{"formula": "MnSc2Se4", "sg": "C2/m", "case": "for T = 300 K", "xc": "r²SCAN", "a-axis lattice thermal conductivity [W m-1 K-1]": 2.1, "LTC along the b-axis [W m-1 K-1]": 3.9, "lattice thermal conductivity along [001] [W m-1 K-1]": 2.7}
{"formula": "CeBS3", "sg": "Pna21", "case": "for T = 300 K", "xc": "r²SCAN", "lattice component of thermal conductivity (κl) [W m-1 K-1]": 1.4, "lattice thermal conductivity κl in the absence of isotopic disorder [W m-1 K-1]": 1.4, "κ_lat (grain size 100 nm) [W m-1 K-1]": 1.0, "phonon thermal diffusivity [mm²/s]": 0.84, "volumetric heat capacity at constant volume [MJ/(m³ K)]": 1.64, "specific-heat-weighted anharmonic phonon linewidth in percent of frequency": 2.7}
{"formula": "CaHgO2", "sg": "R-3m", "case": "for T = 300 K", "xc": "r²SCAN", "a-axis lattice thermal conductivity [W m-1 K-1]": 14, "LTC along the b-axis [W m-1 K-1]": 14, "lattice thermal conductivity along [001] [W m-1 K-1]": 22}
{"formula": "SnV3O8", "sg": "P1", "case": "for T = 300 K", "xc": "r2SCAN+U", "lattice component of thermal conductivity (κl) [W m-1 K-1]": 10, "lattice thermal conductivity κl in the absence of isotopic disorder [W m-1 K-1]": 10, "κ_lat (grain size 100 nm) [W m-1 K-1]": 6.2, "phonon thermal diffusivity [mm²/s]": 3.5, "volumetric heat capacity at constant volume [MJ/(m³ K)]": 2.93, "specific-heat-weighted anharmonic phonon linewidth in percent of frequency": 1.3}
{"formula": "Ba4TeSeI2", "sg": "P2/m", "case": "for T = 300 K", "xc": "r2SCAN+rVV10", "remark": "metallic, and in good metals electrons carry most of the heat; the lattice part leaves out scattering by electrons, so may be too high", "lattice component of thermal conductivity (κl) [W m-1 K-1]": 5.8, "lattice thermal conductivity κl in the absence of isotopic disorder [W m-1 K-1]": 5.8, "κ_lat (grain size 100 nm) [W m-1 K-1]": 4.3, "phonon thermal diffusivity [mm²/s]": 5.7, "volumetric heat capacity at constant volume [MJ/(m³ K)]": 1.01, "specific-heat-weighted anharmonic phonon linewidth in percent of frequency": 1.2}
{"formula": "Sr2Ag(PO4)2", "sg": "C2/m", "case": "for T = 300 K", "xc": "r²SCAN", "a-axis lattice thermal conductivity [W m-1 K-1]": 2.4, "LTC along the b-axis [W m-1 K-1]": 2.3, "lattice thermal conductivity along [001] [W m-1 K-1]": 1.9}
{"formula": "Sc7BCl12", "sg": "R3", "case": "for T = 300 K", "xc": "r²SCAN", "lattice component of thermal conductivity (κl) [W m-1 K-1]": 2.1, "lattice thermal conductivity κl in the absence of isotopic disorder [W m-1 K-1]": 2.2, "κ_lat (grain size 100 nm) [W m-1 K-1]": 1.6, "phonon thermal diffusivity [mm²/s]": 1.3, "volumetric heat capacity at constant volume [MJ/(m³ K)]": 1.71, "specific-heat-weighted anharmonic phonon linewidth in percent of frequency": 1.5}
{"formula": "GeSbSe", "sg": "Pnna", "case": "at 600 K", "xc": "r2SCAN+rVV10", "lattice component of thermal conductivity (κl) [W m-1 K-1]": 0.92, "lattice thermal conductivity κl in the absence of isotopic disorder [W m-1 K-1]": 0.93, "κ_lat (grain size 100 nm) [W m-1 K-1]": 0.69, "phonon thermal diffusivity [mm²/s]": 0.67, "volumetric heat capacity at constant volume [MJ/(m³ K)]": 1.38, "specific-heat-weighted anharmonic phonon linewidth in percent of frequency": 3.2}